[PBE0] sinoite (disilicon dinitride oxide), F incorporated on the O sublattice complexed with O on the N site: (0/2+) charge transition level above the VBM = 2.98 eV, (2−/0) charge transition level above the VBM = 5.74 eV
[r2SCAN+D3(BJ)-ATM] monoclinic strontium hafnate (SrHfO3) (space group C2/m, #12): mean electronic dielectric constant ε∞ = 3.650, n∞ (orientational average) = 1.911
[r2SCAN] tetragonal HfGeTe (space group P4/nmm, #129): density ρ = 8.83 g/cm³, E_compound − E_competing phases = -23 meV atom⁻¹, E_coh per atom = 4.93 eV per atom, total density of states (TDOS) at EF = 0.20 per eV per atom [expt.: density 9.88 g/cm³ (tetragonal, X-ray density)]
[PET-OMat-S (machine-learned potential)] tetragonal NiRu2 (space group I4/mmm, #139): wavenumber of the lowest-lying optical phonon at the Brillouin zone centre (negative if imaginary) = 167.0 1/cm
[r2SCAN] LiFeBr2I2 (space group C2), -1.5% biaxial strain in the (001) plane: V/N = 35.6 Å^3/atom
[LDA] trigonal PdNiReSe6 (space group P312, #149), on the lattice of MnNiPdSe6: electronic DOS in a window of about ±0.2 eV centered on the Fermi energy = 0.787 states/eV per atom
[r2SCAN] orthorhombic barium tetraborate (BaB4O7) (space group Pmn21, #31), at 600 K: κL ∥ a (within one 100 nm grain) = 4.6 W/(m K), b-axis lattice thermal conductivity of a single 100 nm grain = 5.3 W/(m K), lattice thermal conductivity along the c axis within a single 100 nm grain = 5.2 W/(m K)
[PBEsol+DMFT at 600 K, paramagnetic] orthorhombic TaZrN3 (space group Pnma, #62), double counting: following, bands: pbesol, kelvin: 600: DMFT-calculated electronic gap of the paramagnet = 0.0 eV, m*/m_band (DMFT) = 1.00, γ per formula unit (DMFT) = 1.0 mJ/(mol K²), long-time μ_loc (DMFT) = 0.00 μ_B, instantaneous local moment from dynamical mean-field theory = 1.476 μ_B
[HSE06] monoclinic Mo6HfCs8O24 (space group C2/m, #12): calculated direct band gap = 5.59 eV, calculated SOC-corrected band gap = 5.57 eV, calculated direct band gap with SOC = 5.58 eV
[r2SCAN+U] triclinic Ba3Ni6V2O24As4 (space group P1, #1): n(Ba 5p) per atom summed over filled states = 5.9, centre of gravity of the occupied Ba 5p states with respect to the top of the valence band = -10.63 eV, n(Ni 3d) per atom summed over filled states = 8.2, centre of gravity of the occupied Ni 3d states with respect to the top of the valence band = -2.33 eV, n(V 3d) per atom summed over filled states = 2.9, centre of gravity of the occupied V 3d states with respect to the top of the valence band = -3.31 eV
[r2SCAN] tetragonal PtMoNb6 (space group I4/mmm, #139): imaginary dielectric function ε2 (interband only) at 3 eV = 18, imaginary dielectric function ε2 (interband only) at 5 eV = 16
[r2SCAN] LaMn6GaGe5 (space group Amm2): calculated electronic band gap = 0.00 eV
[r2SCAN+rVV10] tetragonal BaO2(001) with a rhombohedral CaPdF6(11-20) overlayer: W_sep = 0.59 J/m^2, shortest interatomic distance across the interface = 2.55 Å, interface dipole Δ = 2.64 eV
[r2SCAN] rhombohedral AlAg2AuSc4 (space group R-3m, #166), on the lattice of Sc4AuAg2In: electronic DOS in a window of about ±0.2 eV centered on the Fermi energy = 0.735 states/eV per atom, Voigt–Reuss–Hill shear modulus = 33.58 GPa, aggregate Young's modulus Y (VRH) = 88.46 GPa, C11 = 134.3 GPa, C12 = 60.98 GPa, C13 = 45.21 GPa
[r2SCAN+rVV10] cubic SrNa6Br8 (space group Fm-3m, #225): bulk modulus K = 20 GPa
[r2SCAN+rVV10] monoclinic ZnSr2AsP (space group P21/m, #11): energy offset between the first and second valence bands = 0.59 eV
[r2SCAN] orthorhombic dicopper trioxide (Cu2O3) (space group Fdd2, #43): highest LO frequency of the IR-active modes = 657 1/cm
[optB88-vdW] rhombohedral PbRaSe2 (space group R-3m, #166): average electron effective mass = 0.22 mₑ
[PBE0] zircon-type hafnium orthosilicate, Y incorporated on the Hf sublattice complexed with Y incorporated on the Hf sublattice: (1−/0) charge transition level above the VBM = 0.90 eV, (2−/1−) charge transition level above the VBM = 1.17 eV
[r2SCAN] Y2(CO3)3 (space group I213), (111) surface, ending in 3 O over 3 O, 3 O and 3 C, from the bulk band edges: valence band maximum below the vacuum level = 8.12 eV
[r2SCAN+U and HSE06] tetragonal MoMg2O4 (space group P4122, #91): elastic stiffness C11 = 278 GPa, elastic stiffness C12 = 69.5 GPa, elastic stiffness C13 = 113 GPa, elastic stiffness C33 = 215 GPa, elastic stiffness C44 = 69.0 GPa, elastic stiffness C66 = 44.9 GPa
[HSE06+SOC] orthorhombic indium(III) sulfide (In2S3) (space group Imm2, #44), hole transport: thermoelectric power (TEP) at 300 K with doping of 1e+18 per cubic centimetre = 599 μV/K, thermoelectric power (TEP) at 300 K with doping of 1e+19 per cubic centimetre = 401 μV/K, thermoelectric power (TEP) at 300 K with doping of 1e+20 per cubic centimetre = 209 μV/K, thermoelectric power (TEP) at 300 K with doping of 1e+21 per cubic centimetre = 50 μV/K
[r2SCAN] triclinic Li4Na2CsB7O14 (space group P-1, #2): dNN(B–O) = 1.33 Å, dNN(Li–O) = 1.84 Å, dNN(Na–O) = 2.32 Å, dNN(Cs–O) = 3.07 Å
[PBEsol] orthorhombic MoHfV2O8 (space group Cmm2, #35): unit-cell parameter a = 6.555 Å, lattice parameter b = 6.674 Å, c lattice constant = 5.846 Å, density ρ = 6.549 g/cm³, average nearest-neighbor distance = 1.942 Å, minimum distance between any two atoms = 1.902 Å